C9H4Cl3IO (space group P-1) / HSE06 / computed smallest direct gap: 4.41 eV / computed band gap with SOC: 4.36 eV / computed SOC-corrected minimum direct gap: 4.41 eV
Na2BiPuO6 (space group R3) / r²SCAN+U / computed smallest direct gap: 1.14 eV / computed band gap with SOC: 0.71 eV
Ca(ClO2)2 (space group Ccce) / HSE06 / computed smallest direct gap: 4.34 eV / computed band gap with SOC: 4.23 eV
Tl3MnCl5 (space group I4/mcm) / r²SCAN+U+rVV10 / computed smallest direct gap: 3.42 eV / computed band gap with SOC: 3.16 eV
CsSb2Se4 (space group P-1) / HSE06 / computed smallest direct gap: 1.95 eV / computed band gap with SOC: 1.55 eV / computed SOC-corrected minimum direct gap: 1.90 eV
C14H17ClN2O3 (space group P-1) / r²SCAN+rVV10 / computed smallest direct gap: 2.13 eV
Sr6Te3Se2S (space group C2/m) / HSE06 / computed smallest direct gap: 2.65 eV / computed band gap with SOC: 2.22 eV / computed SOC-corrected minimum direct gap: 2.46 eV
Li2Ti3Pd2AuIn3 (space group I-4m2) / r2SCAN / computed smallest direct gap: 0.70 eV / computed band gap with SOC: 0.56 eV
Sn3TeSeS (space group P21/m) / HSE06 / computed smallest direct gap: 1.05 eV / computed band gap with SOC: 0.53 eV / computed SOC-corrected minimum direct gap: 0.99 eV
CaI2 (space group P-3m1) / optB86b-vdW / computed smallest direct gap: 4.17 eV
Be2Si2As3P (space group C2) / HSE06 / computed smallest direct gap: 1.67 eV / computed band gap with SOC: 1.53 eV
YAG (Y3Al5O12) (space group Ia-3d) / HSE06 / computed smallest direct gap: 6.29 eV / D_calc: 4.57 g/cm3 / ΔE vs. competing phases: -26 meV per atom; vs expt.: optical gap = 6.2 eV (garnet, approximate, ultraviolet absorption), density = 4.56 g/cm³ (garnet, 300 K)